Computed values

r²SCAN+rVV10 run on La₂CoSb₃ (P4/nmm) finished: magnetic moment = 0.00 μB per formula unit
r²SCAN run on Sm₅Zn (C2/m) (remark: 4f moments left out) finished: magnetic moment = 0.00 μB/formula unit
LDA (VWN) run on Ra₂ErMoO₆ (Fm-3m) (remark: another spin order may be lower) finished: total magnetic moment per formula unit = 2.18 μ_B
rVV10 run on Sn2MoS2Se4 (P-3m1) (remark: doubtful: two programs disagree under rVV10; another spin order may be lower) finished: total spin moment = 2.00 μB/formula unit